First-principles data

Q: What does r2SCAN give for TaFePd14 [P4/mmm]?
A: The abs(m_spin) on Fe (SOC) is 3.59 μB and the total spin magnetic moment with spin-orbit coupling is 4.71 μB per formula unit.

Task: estimate the r2SCAN+U result for Cu3FeCmTi3O12 [R-3].
Answer: abs(m_spin) on Cu (SOC) 0.68 μB, abs(m_spin) on Fe (SOC) 4.00 μB, abs(ms) on Cm (SOC) 6.43 μB and total spin magnetic moment with spin-orbit coupling 8.83 μB per formula unit

Q: What does r2SCAN+U give for NiPtCrO6 [P-31c]?
A: The abs(m_spin) on Ni (SOC) is 1.76 μB, the abs(m_spin) on Pt (SOC) is 0.28 μB, the abs(m_spin) on Cr (SOC) is 1.75 μB, the abs(m_spin) on O (SOC) is 0.29 μB and the total spin magnetic moment with spin-orbit coupling is 1.89 μB per formula unit.

Q: What does r2SCAN give for CrRhPt [C2/m]?
A: The abs(m_spin) on Cr (SOC) is 2.59 μB.

Q: What does r2SCAN give for Pu2Ir5B4 [Fmmm]?
A: The abs(m_spin) on Pu (SOC) is 4.71 μB and the total spin magnetic moment with spin-orbit coupling is 10.11 μB per formula unit.

Task: estimate the r2SCAN+rVV10 result for K3NpCl6 [R-3].
Answer: abs(m_spin) on Np (SOC) 3.56 μB and total spin magnetic moment with spin-orbit coupling 3.88 μB per formula unit

Task: estimate the r2SCAN+rVV10 result for K2LaNpTe4 [P2/m].
Answer: abs(m_spin) on Np (SOC) 3.72 μB and total spin magnetic moment with spin-orbit coupling 3.88 μB per formula unit

Task: estimate the r2SCAN result for V12MnSn3 [Pmmm].
Answer: abs(m_spin) on Mn (SOC) 2.51 μB